hybrid DFT (HSE06) gives ZnGa2GeN4 (P-42m, No. 111) a total spin moment of 0.00 μB/formula unit. r2SCAN+U gives Li4FeTaO6 (C2, No. 5) a total spin moment of 0.00 μB/formula unit. HSEsol predicts that MgCd2Se2S (Cmc21, No. 36) has a total spin moment of 0.00 μB/formula unit. r2SCAN+rVV10 predicts that Ta2ReTe2 (I4/mmm, No. 139) has a total spin moment of 0.00 μB/formula unit.